Calculated properties

Task: estimate the r2SCAN meta-GGA result for Sn2Cu2Sr (C2/m, no. 12).
Answer: unit cell volume 223.6 Å³ and number of formula units Z 2

Q: What does DFT (PBE) give for MoNbN2 (P3m1, no. 156)?
A: The unit cell volume is 51.17 Å³ and the number of atoms in the cell is 4.

Q: What does DFT (PBEsol) give for Ga2Ir2YMg (P-3m1, no. 164)?
A: The unit cell volume is 103.3 Å³ and the number of atoms in the cell is 6.

Q: What does DFT (PBE) give for Cu2La (P6/mmm, no. 191)?
A: The unit cell volume (3 atoms) is 62.94 Å³.

Q: What does DFT (PBE) give for Na8S3O (Pm-3m)?
A: The unit cell volume (Z = 1) is 255.5 Å³.

Task: estimate the r2SCAN+rVV10 result for BiCuP2Se6 (R-3).
Answer: unit cell volume (hexagonal axes) 1513 Å³, number of atoms in the cell 60 and volume per atom 25.21 Å³

Q: What does MACE-MPA-0 (machine-learned potential) give for Ti2PbBaO6 (Pmm2, no. 25) (remark: doubtful: it relaxed to a cell whose proportions differ from the given one's by over 8%)?
A: The unit cell volume is 139.4 Å³ and the number of formula units Z is 1.

Q: What does r2SCAN meta-GGA give for Ac2SeSH2 (C2/m, no. 12)?
A: The unit cell volume is 254.2 Å³, the number of formula units Z is 2 and the volume per atom is 21.19 Å³.

Q: What does r2SCAN meta-GGA give for Cr6YGe6 (P6/mmm, no. 191)?
A: The unit cell volume (Z = 1) is 184.0 Å³.

Q: What does r2SCAN+U give for Zr7Al4Fe4Ca12GeSi4O48 (P1, no. 1)?
A: The unit cell volume (80 atoms) is 974.4 Å³ and the volume per atom is 12.18 Å³.

Q: What does r2SCAN meta-GGA give for SnTe3 (P4/nmm)?
A: The unit cell volume (Z = 2) is 259.8 Å³.

Q: What does PBE+U give for MnNaSiO4 (Pnma, no. 62)?
A: The unit cell volume (Z = 4) is 322.8 Å³ and the volume per atom is 11.53 Å³.

Task: estimate the HISS result for Pd2CoRhAs2 (P-4m2, no. 115).
Answer: unit cell volume 85.43 Å³ and number of formula units Z 1

Q: What does r2SCAN+D4 give for half-Heusler CoZrSb?
A: The unit cell volume is 221.5 Å³ and the number of formula units Z is 4.

Q: What does HSE06 hybrid DFT give for MgCd3S3Se (Fmmm)?
A: The unit cell volume (64 atoms) is 1303 Å³.

Q: What does rVV10 give for Al2Mg2Se3Te2 (P-3m1, no. 164)?
A: The unit cell volume (9 atoms) is 241.7 Å³.

Task: estimate the r2SCAN meta-GGA result for Ag3Po2 (P2_1/m, no. 11).
Answer: unit cell volume 265.8 Å³ and number of formula units Z 2

Q: What does r2SCAN+U give for CrMg30CaO32 (P4/mmm, no. 123)?
A: The unit cell volume (64 atoms) is 608.0 Å³.

Q: What does r2SCAN+rVV10 give for DyNa3I6 (C2, no. 5)?
A: The unit cell volume (20 atoms) is 746.6 Å³.

Task: estimate the PET-OMat-S (machine-learned potential) result for Ga5FeEr (P4/mmm, no. 123).
Answer: unit cell volume 121.2 Å³ and number of atoms in the cell 7

Task: estimate the DFT-LDA result for wurtzite gallium arsenide (P6_3mc, no. 186).
Answer: unit cell volume (4 atoms) 88.76 Å³

Task: estimate the r2SCAN+rVV10 result for PdK2Se10 (Pbam, no. 55).
Answer: unit cell volume 1507 Å³ and number of atoms in the cell 52

Q: What does SevenNet-0 (machine-learned potential) give for SnNiPd2 (Fm-3m, no. 225)?
A: The unit cell volume (Z = 4) is 250.8 Å³.

Q: What does rev-vdW-DF2 give for wurtzite SiGe?
A: The unit cell volume is 88.25 Å³ and the number of formula units Z is 2.